Calculated properties

[r2SCAN] Sr2CuAlO5 in No. 46, wavelength: 555, thickness: 200: color coordinate b* = 3, C* (CIE L*C*h) = 4, solar absorptance of a flat surface = 73 %, visible light transmittance of a film 200 nm thick = 1 %, spectral width of the hyperbolic region = 0.00 eV, absolute reflectance anisotropy between polarizations at 555 nm = 28 points